DFT results

Calculations on BeHg3TeSe3 in Cm with DFT (PBEsol) yield a volume of the unit cell of 430.6 Å³ and a number of atoms in the cell of 16.

With HISS, we obtain for NiCu2Zn in Fm-3m a unit cell volume (Z = 4) of 189.3 Å³.

Calculations on BaCuBiS3 in P2_1/m with DFT (PBEsol) yield a conventional cell volume of 292.8 Å³ and a number of formula units Z of 2.

With DFT (r2SCAN), we obtain for SrCaIr2In8 in Pmm2 a unit cell volume of 285.1 Å³ and a number of formula units Z of 1.